DFT results

Compound, Symmetry, Theory, Cell volume per atom [Å³ per atom]
BeHg₄Se₅, "I4̄, no. 82", PET-OMAD-S+D3(BJ) (machine-learned potential), 25
Ag3SbS4, Pmn21, DFT-r2SCAN, 24